First-principles data

Within DFT-HSE06, RuSi4P4 [P1] is found to have a unit cell volume of 149.7 Å³ and a number of formula units Z of 1.